Simulation summary

| formula | space group | theory | result |
|---|---|---|---|
| Fe5Co6Pt intermetallic | No. 47 | LDA | volume of the conventional unit cell (Z = 1) 130.6 Å³; volume per atom 10.88 Å³ |
| MgGe3O4 | P21/m | PBEsol | volume of the conventional unit cell (Z = 2) 208.7 Å³ |